DFT results

Within r2SCAN+U, triclinic Cs7Cu7O12(O2)2 (P-1) is found to have a unit cell volume of 609.3 Å³, a number of formula units Z of 1 and a volume per atom of 20.31 Å³.
Within PET-OMat-S (machine-learned potential), A15 Nb3Sn (Pm-3n) is found to have a unit cell volume of 151.4 Å³ and a number of formula units Z of 2.
Within r2SCAN, Sc5MgIn3 (P63/mcm) is found to have a unit cell volume of 409.7 Å³ and a number of atoms in the cell of 18.
Within r2SCAN+rVV10, rhombohedral magnesium titanium nitride (MgTiN2) (R-3m) is found to have a unit cell volume (hexagonal axes) of 116.4 Å³ and a number of atoms in the cell of 12.
Within OFR2, tetragonal Nb-Ru compound Nb5Ru (P4/mmm) is found to have a unit cell volume (6 atoms) of 101.3 Å³.
hexagonal Mo4BS8Cl3 (P-6) was studied in r2SCAN+rVV10, where its unit cell volume (16 atoms) equals 336.8 Å³.
Within r2SCAN+rVV10, tetragonal Sr2RuO3Cl (P4/nmm) is found to have a unit cell volume (Z = 2) of 220.9 Å³ and a volume per atom of 15.78 Å³.
Within PBEsol, cubic GeTe (Fm-3m) is found to have a unit cell volume (Z = 4) of 206.2 Å³ and a volume per atom of 25.77 Å³.
Within r2SCAN+rVV10, spinel-like LiCoO2 is found to have a unit cell volume of 501.1 Å³ and a number of formula units Z of 16.
tetragonal chromium oxide (CrO) (I4/mmm) was studied in r2SCAN, where its unit cell volume equals 40.80 Å³ and its number of formula units Z equals 2.
Within PBEsol, orthorhombic magnesium cadmium zinc telluride (Mg2Cd3ZnTe6) (C222) is found to have a unit cell volume of 786.6 Å³ and a number of atoms in the cell of 24.
orthorhombic tantalum molybdenum tungsten selenide (TaMo2WSe8) (Pmm2) was studied in r2SCAN+D3(BJ), where its unit cell volume equals 250.0 Å³ and its number of atoms in the cell equals 12.